Simulation summary

crystal & symmetry & system & method & remark & result \\
\hline
cubic ZnSe(100)/tetragonal AlInP₂(001) [zincblende (100)] stack, fit 4 & - & - & r2SCAN+rVV10 & - & d_min across the interface 2.32 Å \\
γ-Ag₉In₄ & - & neutral silver vacancy defect (site 5 of 6), supercell of 52 atoms & r2SCAN+D4 & - & DOS near E_F (about ±0.4 eV) 0.220 states/eV per atom \\
Cr₃RuIr₄ & No. 51 & - & r2SCAN & - & DOS at the Fermi level 0.69 per eV per atom \\
Lu₄Cu₄O₄SSe₃ & No. 99 & - & PBEsol & - & directional harmonic mean hole mass ⟨1/m_h*⟩⁻¹ 0.482 m_0; polycrystalline shear modulus in the Voigt-Reuss-Hill approximation 40.76 GPa; Hill-averaged Young's modulus 107.3 GPa; C11 180.7 GPa; C12 77.89 GPa \\
orthorhombic perovskite YCoO₃ & - & chlorine incorporated on the oxygen sublattice, 8d site (0.2, 0.55, 0.69), in equilibrium with the host's decomposition products & r2SCAN with HSE06 band edges & - & E_form at the VBM (q = +1) 1.25 eV; E_form at the VBM (q = 0) 3.72 eV \\
Rb₂LiPO₄ & No. 36 & - & r2SCAN shifted to the HSE06 gap & - & direct absorption edge (α = 1 μm⁻¹) 7.74 eV; computed absorption edge offset above E_g 1.39 eV; direct absorption edge (α = 10 μm⁻¹) 8.31 eV; direct contribution to the absorption coefficient at 589 nm 0.00 per μm; ideal PCE at 0.5 μm absorber thickness (direct transitions only) 0.0 % \\
Na₂ZnS₂ & No. 72 & - & r2SCAN & - & E_above_hull 10 meV atom⁻¹; E_coh per atom 3.08 eV per atom; density 2.80 g/cm3 \\
amorphous O-In (40 at.% In, balance O) & - & molybdenum incorporated on the indium site & HSE06 & this method missed its lab check; a learned potential made the glass & trap level σ over sites (vertical transition +2 → +3, energies from E_v) 0.12 eV; trap level σ over sites (vertical transition +1 → +2, energies from E_v) 0.26 eV \\
TaVF₆ & No. 166 & - & r2SCAN+U & - & E_above_hull 82 meV atom⁻¹; density 4.37 g/cm3; formation energy E_f calculated with spin–orbit coupling (SOC) -3.164 eV per atom \\
La₂MgNi₂ & No. 71 & - & r2SCAN & - & partial DOS of La 5d states at E_F per eV and La atom 1.08; partial DOS of La 4f states at E_F per eV and La atom 0.099; partial DOS of Ni 3d states at E_F per eV and Ni atom 0.54 \\
Cs3PdAu2Br9 & P-3m1 & - & r2SCAN+rVV10 & - & ω_p 3.19 eV; root mean square (RMS) electron velocity on the Fermi surface 7.43 ×10⁵ m/s; λ × ρ_0 37.2 ×10⁻¹⁶ Ω m²; minimum plasma energy ħω_p 3.15 eV; maximum plasma frequency 3.26 eV; resistivity × MFP along the best axis 35.9 ×10⁻¹⁶ Ω m² \\
RbCr₅S₈ & No. 12 & - & PBEsol+U & - & maximum spin magnetic moment on a single atom 3.291 μ_B \\
interface between ScCo and Si(110) & - & - & r2SCAN with HSE06 band edges & this method failed its lab check & n-type Schottky barrier height 0.32 eV; p-type Schottky barrier height 0.80 eV \\
R3m NiS(02-21) on Fd-3m Ge(110) & - & - & r2SCAN+rVV10 & - & minimum atom–atom distance between film and substrate 2.31 Å; interface dipole 0.70 eV \\
Sc₃CuSi₂ & No. 62 & - & r2SCAN+rVV10 & - & ΔH_f -0.71 eV per atom \\
MgCoF₆ & No. 163 & - & r2SCAN+U & - & E_above_hull 11 meV atom⁻¹; density 3.75 g/cm3 \\